Computed values

In₀.₂₅Al₀.₆₈₇₅Ga₀.₀₆₂₅N/Ga₀.₇₅Al₀.₂₅N interface, strained to GaN (101̄0) by HSE06 + SOC => calculated band gap of In₀.₂₅Al₀.₆₈₇₅Ga₀.₀₆₂₅N 3.551 eV, calculated band gap of Ga0.75Al0.25N 3.620 eV
In0.25Al0.75N/GaN on GaN(0001) by HSE06 + SOC => calculated band gap of In₀.₂₅Al₀.₇₅N 3.57 eV, calculated band gap of GaN 3.22 eV